{"compound": "Cu3NiO6(001)", "space_group": "P2/m", "system": "slab: large", "method": "DFT (r2SCAN)", "adsorption energy of OOH by r2SCAN [eV]": 4.23}